DFT results

* ordered AgCd1.5Hg0.5AlS4 [Pm, #6]: HSE volumetric mass density 4.664 g cm⁻³, ⟨dNN⟩ 2.377 Å, cell length a 7.167 Å, lattice parameter b 7.899 Å, cell parameter along the c axis 7.243 Å, β (conventional cell) 112.5 °
* Sr2IrPtZn6 [Fm-3m]: r²SCAN volumetric mass density 7.10 g cm⁻³
* Ru8Al16H [Pmm2, #25], NM calculation: r²SCAN volumetric mass density 6.19 g cm⁻³, crystal binding energy relative to isolated atoms 5.08 eV per atom, DOS at the Fermi level 0.362 per eV per atom
* CuBe2B [Pnma, #62]: r²SCAN volumetric mass density 4.62 g cm⁻³, energy relative to the most stable decomposition products 132 meV atom⁻¹, crystal binding energy relative to isolated atoms 4.42 eV per atom, DOS at the Fermi level 0.10 per eV per atom
* a-Si0.72Zn0.28O1.72: r2SCAN+rVV10 (remark: a learned potential made the glass) specific mass 2.83 g cm⁻³
* CuInTeS [I2_12_12_1, #24]: r2SCAN+rVV10 volumetric mass density 5.58 g cm⁻³, energy relative to the most stable decomposition products 47 meV atom⁻¹, crystal binding energy relative to isolated atoms 3.53 eV per atom
* ZnBeS2 [I-42d]: r2SCAN+rVV10 volumetric mass density 3.45 g cm⁻³, energy relative to the most stable decomposition products 11 meV atom⁻¹, crystal binding energy relative to isolated atoms 4.03 eV per atom
* RbTmW2O8 [P-3m1, #164]: HSE volumetric mass density 5.14 g cm⁻³, energy relative to the most stable decomposition products -14 meV atom⁻¹